HSEsol gives RbCuZrS3 [Cmcm] a unit-cell volume (Z = 4) of 528.2 Å³.
DFT-r2SCAN gives Fe2Ni4N [Cmmm] a unit-cell volume (14 atoms) of 148.7 Å³ and a volume per atom of 10.62 Å³.
DFT-HSE06 predicts that orthorhombic Ba$_3$S$_8$Sr$_5$ [Amm2] has a unit-cell volume of 941.1 Å³ and a number of formula units Z of 2.
DFT-r2SCAN predicts that tetragonal Lu$_2$Pd$_2$Sn [P4/mbm] has a unit-cell volume (Z = 2) of 208.7 Å³.
DFT-PBEsol predicts that monoclinic Al$_3$Ga$_2$P$_5$ [Cm] has a unit-cell volume of 406.5 Å³ and a number of formula units Z of 2.
DFT (LDA) gives tetragonal AlNi$_2$Tl [P4/mmm] a unit-cell volume of 54.43 Å³, a number of formula units Z of 1 and a volume per atom of 13.61 Å³.
MACE-MPA-0 (machine-learned potential) predicts that tetragonal MoTaW [I4mm] has a unit-cell volume of 99.18 Å³ and a number of formula units Z of 2.
DFT-r2SCAN gives tetragonal AgIn$_5$Y [P4/mmm] a unit-cell volume (Z = 1) of 172.2 Å³ and a volume per atom of 24.60 Å³.
MACE-MPA-0 (machine-learned potential) predicts that hexagonal Ge$_2$Mo$_3$SiTi$_3$ [P-62m] has a unit-cell volume of 140.3 Å³, a number of atoms in the cell of 9 and a volume per atom of 15.59 Å³.
DFT-PBEsol gives K4H2SeSI2 [Pm] a unit-cell volume of 312.4 Å³ and a number of formula units Z of 1.
SevenNet-l3i5 (machine-learned potential) gives rock salt barium monosulfide a unit-cell volume of 269.3 Å³, a number of formula units Z of 4 and a volume per atom of 33.66 Å³.
DFT-HSE06 gives cubic GaHgIrRh [F-43m] a unit-cell volume (16 atoms) of 244.5 Å³ and a volume per atom of 15.28 Å³.